Compound & Symmetry & Case & Method & Remark & E_vac − E_F [eV] \\
\hline
tetragonal IrNi5Zn4 & P4/mmm, #123 & (101) face, 5.2 Å thick film & HSE06 & doubtful: the cells may differ in a second way, such as a distortion that only some of them made, so their differences needn't come from the stated change & 4.39 \\